Computed values

r2SCAN+rVV10 predicts that the (100) surface plane of BaSrMnSe3 (space group Pnma, No. 62) (Sr-terminated, with Se, Ba, Se, Mn and Se beneath) has a local moment on the manganese atoms nearest the surface of 4.11 Bohr magnetons.